Calculated properties

According to DFT (r2SCAN), BaV$_2$SiO$_8$ (space group P-3) (T/K = 300) has a lattice component of thermal conductivity (κ$_l$) of 3.0 W/m·K, an isotopically pure κ$_{ph}$ of 3.0 W/m·K, a κ$_L$ at 100 nm grain size of 2.6 W/m·K, a phonon thermal diffusivity of 1.4 mm²/s, a C$_V$ per unit volume of 2.10 MJ/(m³ K) and a heat-capacity-weighted anharmonic phonon linewidth as a percentage of frequency of 2.9.
At the r²SCAN+U level, TbCrTeO$_6$ (space group P-31c) (T/K = 600) shows a lattice component of thermal conductivity (κ$_l$) of 5.4 W/m·K, an isotopically pure κ$_{ph}$ of 5.4 W/m·K, a κ$_L$ at 100 nm grain size of 4.1 W/m·K, a phonon thermal diffusivity of 1.8 mm²/s, a C$_V$ per unit volume of 3.06 MJ/(m³ K) and a heat-capacity-weighted anharmonic phonon linewidth as a percentage of frequency of 1.8.